crystal	space group	system	functional	result	experiment
Co<sub>3</sub>Ni<sub>4</sub>	I4/mmm, No. 139	-	r²SCAN	unscreened plasma frequency 6.95 eV; root mean square (RMS) electron velocity on the Fermi surface 4.72 ×10⁵ m/s; ρ<sub>0λ</sub> product 6.30 ×10⁻¹⁶ Ω m²; lowest Drude plasma frequency 6.67 eV; largest principal plasma frequency 7.08 eV; resistivity scaling figure of merit ρλ for the best axis 5.49 ×10⁻¹⁶ Ω m²	-
InS (indium monosulfide)	Pnnm, No. 58	-	r²SCAN	bulk elastic modulus 28 GPa	-
Ga<sub>5</sub>BP<sub>6</sub>	Pmm2, No. 25	-	HISS+SOC	theoretical bandgap 2.0 eV	-
La3Mg3Pd2Au	P-62m	-	r²SCAN	avg. Bader charge (La) 1.30 e; avg. Bader charge (Mg) 1.25 e; avg. Bader charge (Pd) -2.23 e; avg. Bader charge (Au) -3.17 e	-
ZnMnO<sub>2</sub>	I-42d, No. 122	-	r²SCAN+U and HSE06	ion-clamped dielectric constant 3.93; ionic permittivity 4.52; refractive index 1.98; optical birefringence 0.003; normal-incidence reflectivity from ε<sub>∞</sub> 0.108; high-frequency polarizability α<sub>∞</sub> 5.90 Å³ per formula unit	-
F-43m GaAs(110) on I-43d Bi4Si3O12(110)	-	-	r²SCAN+rVV10	interfacial work of separation 0.518 J m-2; minimum distance across the interface d<sub>min</sub> 1.84 angstrom; dipole-induced potential shift at the interface 0.513 eV	-
LaZn3N3	P63/mmc	-	r²SCAN	shear modulus G 73.5 GPa; Young's modulus 187 GPa; Poisson coefficient 0.27; density 6.72 g/cm^3; bulk modulus 137 GPa; elastic anisotropy (universal index) 0.10	-
Ce3Sn5	Cmcm	-	r²SCAN	Fermi-level DOS including spin-orbit effects 0.84 per eV per atom	-
CaSbS<sub>2</sub>Br	C2/m, No. 12	-	r²SCAN+rVV10	convex hull distance ΔE<sub>hull</sub> 8 meV/atom; cohesion energy 3.87 eV atom⁻¹; density 3.82 g/cm^3; formation energy with SOC -1.331 eV atom⁻¹	-
KTaB2O6	Pmn21	holes	HSE06 with spin–orbit coupling	maximum PF/τ at 300 K 19 ×10¹⁰ W/(m K² s); maximum PF/τ at 600 K 30 ×10¹⁰ W/(m K² s); maximum PF/τ at 900 K 35 ×10¹⁰ W/(m K² s)	-
PtTi<sub>2</sub>Se<sub>6</sub>	C2/m, No. 12	-	r²SCAN+rVV10	density of electronic states at ε<sub>F</sub> 0.050 per eV per atom	-
α-vanadium pentoxide	-	shear strain of +0.75% between the [010] and [100] directions	r²SCAN	static ε<sub>r</sub> 17	unstrained V2O5 (Pmmn): static permittivity 13.84